r2SCAN+rVV10 run on P3 Sc1 Sr3 (space group #14) finished: average atomic basin volume of strontium from Bader analysis = 21.1 Å³, average atomic basin volume of scandium from Bader analysis = 11.7 Å³, average atomic basin volume of phosphorus from Bader analysis = 42.3 Å³
r2SCAN+rVV10 run on Br5 Hg2 I4 Tl5 (space group #140) finished: average atomic basin volume of thallium from Bader analysis = 30.4 Å³, average atomic basin volume of mercury from Bader analysis = 25.2 Å³, average atomic basin volume of iodine from Bader analysis = 45.7 Å³, average atomic basin volume of bromine from Bader analysis = 33.2 Å³
r2SCAN+U run on Li2 Mo1 Na2 O4 (space group #2) finished: average atomic basin volume of sodium from Bader analysis = 8.8 Å³, average atomic basin volume of lithium from Bader analysis = 2.9 Å³, average atomic basin volume of molybdenum from Bader analysis = 11.0 Å³, average atomic basin volume of oxygen from Bader analysis = 17.0 Å³
DFT (r2SCAN) run on C1 Pd1 Ti3 (space group #12) finished: average atomic basin volume of titanium from Bader analysis = 11.1 Å³, average atomic basin volume of palladium from Bader analysis = 23.6 Å³, average atomic basin volume of carbon from Bader analysis = 13.7 Å³
DFT (r2SCAN) run on K2Mg(SeO4)2·6H2O (space group P21/c) finished: average atomic basin volume of potassium from Bader analysis = 21.2 Å³, average atomic basin volume of magnesium from Bader analysis = 4.6 Å³, average atomic basin volume of hydrogen from Bader analysis = 1.7 Å³, average atomic basin volume of selenium from Bader analysis = 8.7 Å³, average atomic basin volume of oxygen from Bader analysis = 18.2 Å³
r2SCAN+U run on Cu1 Ga1 O4 Pd1 (space group #74) finished: average atomic basin volume of copper from Bader analysis = 12.7 Å³, average atomic basin volume of palladium from Bader analysis = 11.3 Å³, average atomic basin volume of gallium from Bader analysis = 7.0 Å³, average atomic basin volume of oxygen from Bader analysis = 11.2 Å³
r2SCAN+rVV10 run on C12H21N2NaS (space group #2) finished: average atomic basin volume of sodium from Bader analysis = 10.0 Å³, average atomic basin volume of carbon from Bader analysis = 9.9 Å³, average atomic basin volume of nitrogen from Bader analysis = 11.2 Å³, average atomic basin volume of hydrogen from Bader analysis = 6.7 Å³, average atomic basin volume of sulfur from Bader analysis = 33.7 Å³
DFT (r2SCAN) run on U3Ta2NbC6 (space group C2/m) finished: average atomic basin volume of uranium from Bader analysis = 16.6 Å³, average atomic basin volume of tantalum from Bader analysis = 11.3 Å³, average atomic basin volume of niobium from Bader analysis = 11.4 Å³, average atomic basin volume of carbon from Bader analysis = 12.0 Å³
DFT (r2SCAN) run on Al1 Pd3 Zn2 (space group #65) finished: average atomic basin volume of palladium from Bader analysis = 18.4 Å³, average atomic basin volume of zinc from Bader analysis = 11.3 Å³, average atomic basin volume of aluminum from Bader analysis = 6.2 Å³
DFT (r2SCAN) run on Au5 Bi2 Ge2 (space group #12) finished: average atomic basin volume of gold from Bader analysis = 23.7 Å³, average atomic basin volume of germanium from Bader analysis = 17.8 Å³, average atomic basin volume of bismuth from Bader analysis = 30.1 Å³
DFT (r2SCAN) run on Cu3 Pd2 Y1 (space group #191) finished: average atomic basin volume of yttrium from Bader analysis = 15.3 Å³, average atomic basin volume of palladium from Bader analysis = 18.0 Å³, average atomic basin volume of copper from Bader analysis = 14.4 Å³
DFT (r2SCAN) run on Cu2 Ga4 Mg3 (space group #12) finished: average atomic basin volume of magnesium from Bader analysis = 6.3 Å³, average atomic basin volume of copper from Bader analysis = 20.7 Å³, average atomic basin volume of gallium from Bader analysis = 22.7 Å³